Simulation summary

Compound; Space group; Method; d_min(S–first shell) [Å]; Largest S–ligand distance in the first coordination shell [Å]
CuBi2S3F; P21/m; GGA-PBEsol; 2.326; 2.855